DFT results

formula & symmetry & functional & result \\
\hline
CsK$_{4}$ClI$_{4}$ & Immm & DFT (r2SCAN) & cell volume V 887.1 Å³; number of formula units Z 2; volume per atom 44.35 Å³ \\
InAl$_{3}$Te$_{2}$S$_{2}$ & Cm & r²SCAN+D3(BJ) & cell volume V 432.2 Å³; number of atoms in the cell 16 \\
Ti$_{2}$InC & P6$_{3}$/mmc & r²SCAN+SOC & cell volume V (8 atoms) 120.0 Å³; volume per atom 15.00 Å³ \\
gallium antimonate & P3$_{1}$21 & MACE-MPA-0 (machine-learned potential) & cell volume V (Z = 3) 289.7 Å³ \\
ruthenium(IV) sulfide & Pnnm & DFT (r2SCAN) & cell volume V 92.14 Å³; number of atoms in the cell 6; volume per atom 15.36 Å³ \\
LS2 & Ccc2 & DFT (LDA) & cell volume V 396.0 Å³; number of atoms in the cell 36; volume per atom 11.00 Å³ \\
Nb$_{4}$CoIr$_{3}$ & Pm & DFT (r2SCAN) & cell volume V 126.4 Å³; number of formula units Z 1; volume per atom 15.79 Å³ \\
NaCl-type sodium bromide & - & DFT (PBEsol) & cell volume V 208.9 Å³; number of atoms in the cell 8 \\
BaM & P6$_{3}$/mmc & DFT (LDA) & cell volume V (64 atoms) 572.2 Å³ \\
GeSi$_{11}$ & P3m1 & SevenNet-l3i5 (machine-learned potential) & cell volume V 248.3 Å³; number of atoms in the cell 12 \\
GeSi$_{3}$ & P2/m & PET-OMat-S (machine-learned potential) & cell volume V 169.1 Å³; number of formula units Z 2 \\
CoSc$_{7}$Br$_{12}$ & R$\bar{3}$ & r²SCAN+rVV10 & cell volume V (hexagonal axes, Z = 3) 1568 Å³ \\
rhombohedral YbPuO4 & R-3m & DFT (r2SCAN) & cell volume V (hexagonal axes) 221.4 Å³; number of atoms in the cell 18; volume per atom 12.30 Å³ \\
Sr$_{2}$Y$_{2}$O$_{5}$ & Cmcm & DFT (r2SCAN) & cell volume V (36 atoms) 557.3 Å³ \\
Mg$_{2}$Pt$_{2}$Ge & C2/c & DFT (r2SCAN) & cell volume V (Z = 4) 349.0 Å³; volume per atom 17.45 Å³ \\
FrPdIO$_{6}$ & P312 & DFT (r2SCAN) & cell volume V (Z = 1) 162.3 Å³ \\
zincblende aluminium arsenide & F$\bar{4}$3m & PET-MAD-S 1.6 (machine-learned potential) & cell volume V 183.4 Å³; number of atoms in the cell 8; volume per atom 22.92 Å³ \\
wurtzite indium monophosphide & P6$_{3}$mc & DFT (PBEsol) & cell volume V 101.5 Å³; number of atoms in the cell 4 \\
Ba$_{4}$Cu$_{2}$Sb$_{3}$P & Cm & DFT (r2SCAN) & cell volume V 663.3 Å³; number of atoms in the cell 20 \\
Fe$_{4}$Co$_{8}$GaGe$_{3}$ & R$\bar{3}$m & DFT (r2SCAN) & cell volume V (hexagonal axes, 48 atoms) 553.4 Å³ \\
Ga$_{6}$Se$_{5}$S & Cm & rev-vdW-DF2 & cell volume V 585.9 Å³; number of atoms in the cell 24 \\
calcium iodate & P2$_{1}$ & DFT (r2SCAN) & cell volume V (Z = 2) 302.6 Å³ \\
Ti$_{6}$SiAs & Pm$\bar{3}$ & DFT (r2SCAN) & cell volume V (8 atoms) 124.5 Å³ \\
Sn$_{5}$Si$_{3}$ & P$\bar{4}$3m & DFT (PBEsol) & cell volume V 233.5 Å³; number of atoms in the cell 8; volume per atom 29.19 Å³ \\